At the MS-PBEl level, As1 Ge1 Te2 Zr2 (P-4m2) (remark: doubtful: it includes the strain energy of another functional's geometry) shows an E_form of -0.89 eV per atom.
According to DFT-LDA, RbAlC2O6 (R-3) has an E_form of -2.24 eV per atom.
At the optB88-vdW level, Ga5NP3As (R3m) (remark: doubtful: it includes the strain energy of another functional's geometry) shows an E_form of -0.28 eV per atom.
At the r2SCAN meta-GGA level, Ga1 N8 Zr7 (Fm-3m) shows an E_form of -1.63 eV per atom.
According to r²SCAN+rVV10, CdSnSbAs (I212121) has an E_form of -0.10 eV per atom.
According to optB86b-vdW, LaZnGe (P63/mmc) has an E_form of -0.73 eV per atom.
According to r2SCAN meta-GGA, CuCr2O4 (I41/amd) has an E_form of -1.95 eV per atom. Experiment gives CuCr2O4 (I41/amd) a formation enthalpy of -1293.3 kJ/mol (tetragonal, 298 K).
According to vdW-DF-cx, Au1 Cu1 V2 (P4/mmm) (remark: doubtful: it includes the strain energy of another functional's geometry) has an E_form of 0.12 eV per atom.
According to PBEsol+SOC, Fr1 Nb1 S2 Se2 Tl2 (Fmm2) (remark: doubtful: it includes the strain energy of another functional's geometry) has an E_form of -0.73 eV per atom.
At the r2SCAN meta-GGA level, Ge1 Ni16 P5 (P-1) shows an E_form of -0.44 eV per atom.
At the AM05 level, magnesium indium sulfide (MgIn2S4) (I-42m) (remark: doubtful: it includes the strain energy of another functional's geometry) shows an E_form of -0.74 eV per atom.
At the r²SCAN+rVV10 level, HgIn2Bi (Fm-3m) shows an E_form of 0.00 eV per atom.
According to r²SCAN+rVV10, a nanosheet of Pt1 S6 Sn1 Zr1 (Cm) (layer count 1) has an E_form of -0.90 eV per atom.
According to HSE06 hybrid DFT, L12 LuPt3 has an E_form of -1.16 eV per atom.
According to r2SCAN meta-GGA, Ag1 O7 P2 Sc1 (P21/c) has an E_form of -2.52 eV per atom.
According to r²SCAN+rVV10, Cl6 Ge1 Li2 Sn1 (R3) has an E_form of -1.48 eV per atom.
At the r2SCAN meta-GGA level, Ba6 In3 Zn1 (P21/m) shows an E_form of -0.38 eV per atom.
At the r2SCAN meta-GGA level, C1 S1 Ti1 Zr1 (P-6m2) shows an E_form of -1.45 eV per atom.
According to HSE06 hybrid DFT, Ba1 O6 Pb1 Ti2 (Amm2) has an E_form of -2.80 eV per atom.
At the r2SCAN meta-GGA level, Rh3 Ru1 Zr4 (I4/mmm) shows an E_form of -0.77 eV per atom.
At the r2SCAN meta-GGA level, Ba6LaY(BO3)6 (R-3) shows an E_form of -3.15 eV per atom.
At the r2SCAN meta-GGA level, Os1 Sc2 Zn1 (P4/mmm) shows an E_form of -0.50 eV per atom.
According to r2SCAN meta-GGA, Ca3 Cu1 Sr1 (Pm-3m) has an E_form of 0.00 eV per atom.
According to r2SCAN meta-GGA, Sc4AgAu2Ga (R-3m) has an E_form of -0.67 eV per atom.